First-principles data

- monoclinic Ag2CuO4 (No. 14): r2SCAN+U lowest energy among non-FM spin configurations, referenced to FM -22 meV per magnetic atom